According to PBEsol+DMFT, VHf2S2Se4 [Cm, monoclinic] has an electronic heat capacity coefficient γ of 40.257 mJ/(mol K²). At the PBEsol+DMFT level, Co2N [Pnnm, orthorhombic] (+0.8% (001) biaxial strain) shows an electronic heat capacity coefficient γ of 14.850 mJ/(mol K²). According to r²SCAN+rVV10, harmonic, InAgS2 [P3m1, trigonal] (element: Ag) has a ratio of the lowest phonon gap's upper edge to its lower (1 if there is no gap) by r2SCAN of 1.12, a zero-point energy by r2SCAN of 30.4 meV per atom, a vibrational entropy at 298 K by r2SCAN of 152.8 J/(mol K), a mean frequency of Ag's vibrations by r2SCAN of 65 cm⁻¹, a mean force constant of Ag by r2SCAN of 45 N/m and a root-mean-square displacement of Ag along one axis at 0 K by r2SCAN of 0.06 Å. At the r2SCAN level, beta-Ni3Sb [Fm-3m, cubic] shows an energy above hull of 68 meV/atom, a cohesive energy of 4.19 eV/atom, a states at Fermi level of 0.61 per eV per atom, an unenhanced Sommerfeld coefficient of 5.72 mJ/(mol K²), a density of 9.81 g/cm³ and a formation energy with spin-orbit coupling of -0.055 eV/atom. As measured, Ni3Sb (δ, Pmmn) has a formation enthalpy of -75.3 kJ/mol. According to PBEsol+DMFT, the (010) face of Ir2Ti [Cmmm, orthorhombic] (t_film = 11.8 Å) has an electronic heat capacity coefficient γ of 5.094 mJ/(mol K²). At the r2SCAN level, GaInS3 [P6_1, hexagonal] shows an isochoric heat capacity (50 K) of 31.5 J/(mol K), an isochoric heat capacity (100 K) of 65.0 J/(mol K), an isochoric heat capacity (200 K) of 100.5 J/(mol K), an isochoric heat capacity (298 K) of 112.5 J/(mol K), an isochoric heat capacity (600 K) of 121.5 J/(mol K) and an isochoric heat capacity (1000 K) of 123.5 J/(mol K). At the r²SCAN, harmonic, at constant volume level, BaZn2As2O8 [P2_1/c, monoclinic] shows a harmonic heat capacity at 298 K by r2SCAN of 243 J/(mol K). At the PBEsol+DMFT level, V3B4 [Immm, orthorhombic] (under uniaxial strain of -3% in the [001] direction) shows an electronic heat capacity coefficient γ of 8.015 mJ/(mol K²).